{"formula": "hexagonal iron monoantimonide (FeSb)", "sg": "P6_3/mmc, hexagonal", "xc": "DFT (PBE)", "E_form [eV per atom]": 0.01, "experiment": "formation enthalpy = -10 kJ/mol"}
{"formula": "tetragonal Al2NbRu3", "sg": "P4/mmm, tetragonal", "xc": "PET-OMAD-S (machine-learned potential)", "bulk modulus B_0 [GPa]": 214}